formula & space group & case & theory & result \\
\hline
SrMnRhO$_{6}$ & P312 & 300 K & r2SCAN meta-GGA & wavenumber below which modes carry 50% of the heat in a polycrystal with 100 nm grains 87 1/cm; wavenumber below which modes carry 90% of the heat in a polycrystal with 100 nm grains 296 1/cm \\
Sc2PtGa3 & Pmm2 & - & r2SCAN meta-GGA & hyperbolic window width 0.00 eV; avg. Im ε$_{inter}$ for λ from 800 to 2500 nm 34 \\